DFT results

1. xifengite (Fe$_{5}$Si$_{3}$): r²SCAN unit-cell edge length a 6.707 Å, length of lattice vector c 4.661 Å [measured: a = 6.75, c = 4.72 Å (D8_8 type)]
2. Mg3ZnSi2O8 [Cm]: GGA-PBEsol average electron effective mass 0.38 m_0
3. tetragonal SrAmVO$_{4}$ [No. 107]: r²SCAN+U DOS at the Fermi level 0.59 per eV per atom
4. Rh12IrPt3 [P4/mmm], 193Ir Mössbauer spectrum: r²SCAN isomer shift (IS) at the Ir site relative to Ir metal 0.73 mm/s
5. cubic BaCaAuAs [No. 216]: WC average electron effective mass 0.11 m_0
6. TaTbO4 [#15], Ta vacancy defect: HSE (remark: 4f levels left out) ε(0/-) − E$_{v}$ 2.12 eV, E$_{c}$ − ε(0/-) 3.59 eV, ε(-/2-) − E$_{v}$ 2.56 eV, E$_{c}$ − ε(-/2-) 3.15 eV, ε(2-/5-) − E$_{v}$ 2.64 eV, E$_{c}$ − ε(2-/5-) 3.07 eV
7. orthorhombic TiRu$_{6}$Si$_{5}$ [No. 65]: r²SCAN 3d-projected electron count per Ti site in the occupied bands 2.8, occupied Ti 3d band centre relative to E$_{F}$ -3.67 eV, 4d-projected electron count per Ru site in the occupied bands 7.5, occupied Ru 4d band centre relative to E$_{F}$ -3.76 eV, 3p-projected electron count per Si site in the occupied bands 2.6, occupied Si 3p band centre relative to E$_{F}$ -5.63 eV
8. Fd-3m Ge(100) on top of I4$_{1}$/a BaWO$_{4}$(001): r²SCAN+rVV10 separation work 0.649 J m⁻², smallest cross-interface atomic separation 2.00 Å, interface dipole barrier 1.43 eV
9. trigonal KZnRuCl$_{6}$ [No. 149]: r²SCAN+rVV10 Ru atomic magnetic moment μ(Ru) 0.72 μ_B
10. tetragonal Cu$_{2}$MgTiS$_{4}$ [No. 121], H interstitial defect, in the growth environment that most promotes this defect: r²SCAN with HSE06 band edges E$_{form}$ at the VBM (q = +1) 0.52 eV, E$_{form}$ at the VBM (q = 0) 1.98 eV, E$_{form}$ at the VBM (q = -1) 3.12 eV
11. tetragonal Ni$_{5}$Pt$_{3}$ [No. 123]: GGA-PBEsol plasma frequency of the majority-spin carriers 4.9 eV, density of states at the Fermi energy in the majority spin channel 0.22 per eV per atom, λ (majority spin) 0.12, majority-spin transport electron-phonon coupling constant 0.11, minority-spin plasma energy 4.3 eV, minority-spin DOS at E$_{F}$ 1.51 per eV per atom
12. Zn5In [C2/m]: r²SCAN DOS at the Fermi level 0.26 per eV per atom